## CdSnTe2 (P4/mmm)
HSE results
average volume per atom: 29.8 Å3/atom

## BaCaMg4Bi4 (P-3m1)
r²SCAN results
shear modulus G: 25 GPa
Young's modulus E: 61 GPa

## CaBiPuO6 (P-31c)
r²SCAN results
electron effective mass m*: 18.00 m₀

## ZnIn2SnP4 (I-42m), (110) facet
r²SCAN results
γ_surf: 0.76 J/m2

## Ba2VO4 (I4/mmm)
r2SCAN+U results
average Ba Bader charge: 1.54 e
average V Bader charge: 2.18 e
average O Bader charge: -1.32 e

## CaZn2P2 (P-3m1)
HSE results
E_f: -0.81 eV/atom

## SrScPt (P4/nmm)
r²SCAN results
remark: metallic, and in good metals electrons carry most of the heat
Pugh's ratio B/G: 3.23
longitudinal sound velocity: 2.99 km s⁻¹
transverse wave speed cT: 1.40 km s⁻¹
average elastic wave velocity vm: 1.57 km s⁻¹
Debye temperature θD: 156 K
minimum lattice thermal conductivity: 0.36 W m-1 K-1

## alpha-CaF2, Vac_Ca–Vac_Ca
PBE0 results
remark: the host may rearrange around v_Ca–v_Ca(-2); v_Ca–v_Ca(-3) may not be converged
transition level ε(2−/3−) measured from the VBM: 3.94 eV